Ba4SiGeO8 [Pmn2_1], at 8 gigapascals; DFT-HSE06; lowest zone-center optical phonon frequency (negative if imaginary): 54.79 cm-1
Y2IrAuGa4 [Amm2], 193Ir Mössbauer spectrum; DFT-r2SCAN; Ir IS vs. Ir metal: 0.04 mm/s